Calculated properties

formula; space group; theory; remark; result
SnSi9; R3m; DFT (PBE); -; "conventional cell volume (hexagonal axes) 653.2 Å³; number of atoms in the cell 30"
wurtzite indium nitride; -; MACE-MPA-0 (machine-learned potential); -; conventional cell volume (Z = 2) 64.68 Å³
Nb2OsB2; P4/mnc; r2SCAN meta-GGA; -; "conventional cell volume (Z = 4) 238.8 Å³; volume per atom 11.94 Å³"
GaAl2As3; Cc, no. 9; DFT (PBEsol); -; conventional cell volume (24 atoms) 548.4 Å³
ZrCo2Al; Pm-3m, no. 221; r2SCAN meta-GGA; doubtful; conventional cell volume (Z = 4) 224.0 Å³
Ca2AsI; P3m1, no. 156; AM05; -; "conventional cell volume 135.3 Å³; number of atoms in the cell 4; volume per atom 33.84 Å³"
AlB2-type uranium diboride; -; DFT (PBEsol); -; "conventional cell volume (Z = 1) 32.20 Å³; volume per atom 10.73 Å³"
Zr2MnFeIr2Al2; P-4m2, no. 115; rVV10; -; "conventional cell volume 123.0 Å³; number of formula units Z 1"
In2SnO2; I4/mmm, no. 139; r2SCAN+rVV10; -; "conventional cell volume 407.8 Å³; number of formula units Z 4; volume per atom 20.39 Å³"
GeP (germanium phosphide); P-6m2, no. 187; PBEsol+D3(BJ); -; "conventional cell volume 32.71 Å³; number of atoms in the cell 2"
FePd (iron palladium); R-3m, no. 166; MEAM (force field); -; "conventional cell volume (hexagonal axes) 82.11 Å³; number of atoms in the cell 6"
Si2HI; P2_1, no. 4; r2SCAN+rVV10; -; conventional cell volume (Z = 2) 202.1 Å³
BaRu3Cu2; P6/mmm, no. 191; DFT-LDA; -; "conventional cell volume 97.90 Å³; number of formula units Z 1"
ScAs3S6; P2_1/m, no. 11; r2SCAN+rVV10; -; conventional cell volume (20 atoms) 430.4 Å³
ScHf5N4; C2/m, no. 12; DFT-LDA; -; "conventional cell volume (Z = 2) 265.6 Å³; volume per atom 13.28 Å³"
K2UTcO6; Fm-3m, no. 225; HSE06 hybrid DFT; -; "conventional cell volume (40 atoms) 541.6 Å³; volume per atom 13.54 Å³"
CsLi2F3; Cmc21; r2SCAN meta-GGA; -; conventional cell volume (24 atoms) 343.7 Å³
Li2CoAlF7; Imma, no. 74; PBE+U; -; conventional cell volume (Z = 4) 507.8 Å³
ZnGaZrN3; R3m, no. 160; r2SCAN+rVV10; -; "conventional cell volume (hexagonal axes) 214.6 Å³; number of formula units Z 3; volume per atom 11.92 Å³"
GaSb (gallium antimonide); R-3m, no. 166; DFT (PBEsol); -; "conventional cell volume (hexagonal axes) 345.4 Å³; number of formula units Z 6"
Al2ZrN2; R-3m, no. 166; r2SCAN+D3(BJ); -; "conventional cell volume (hexagonal axes, Z = 3) 172.3 Å³; volume per atom 11.48 Å³"
Zr10ReSb5; I422, no. 97; r2SCAN meta-GGA; -; "conventional cell volume 701.8 Å³; number of formula units Z 2"
NaAcPb2S4; F222, no. 22; PET-OMat-S+D3(BJ) (machine-learned potential); -; conventional cell volume (Z = 4) 827.1 Å³
Cu2CrS4; I-42m, no. 121; rev-vdW-DF2; -; conventional cell volume (14 atoms) 270.6 Å³
RuIn3; P4_2/mnm, no. 136; r2SCAN meta-GGA; -; "conventional cell volume 359.8 Å³; number of formula units Z 4"
NbRuMo4; Cmmm, no. 65; r2SCAN+rVV10+SOC; -; conventional cell volume (12 atoms) 186.6 Å³
LuNi2 Laves phase; Fd-3m, no. 227; HSE06 hybrid DFT; -; "conventional cell volume 349.6 Å³; number of formula units Z 8; volume per atom 14.57 Å³"
VAsCl; P3m1, no. 156; PBE+D3(BJ); -; conventional cell volume (9 atoms) 156.2 Å³
ThNCl; P4/nmm; DFT (PBEsol); -; conventional cell volume (Z = 2) 112.7 Å³
WReS4; P-6m2, no. 187; rev-vdW-DF2; -; conventional cell volume (Z = 1) 107.0 Å³
Sr2FeO3; Immm; DFT (PBEsol); doubtful; conventional cell volume (12 atoms) 171.2 Å³
HoCoSi; Pnma, no. 62; r2SCAN meta-GGA; -; "conventional cell volume 196.3 Å³; number of formula units Z 4"